Calculated properties

Formula & Symmetry & System & Functional & Result \\
\hline
tialite (aluminum titanate) & - & substitutional nickel impurity at the aluminum site, 12.5% Ni substitution & hybrid DFT (HSE06) & calculated occupied-unoccupied gap 2.780 eV; total magnetization of the cell 1 μB; largest single-site spin moment (m$_{max}$) 0.894 μB \\
monoclinic HfSTe & P2$_{1}$/m & substitutional bromine impurity at the sulfur site, sublattice concentration 1/8 & r2SCAN+D3(BJ)-ATM & calculated occupied-unoccupied gap 0.000 eV \\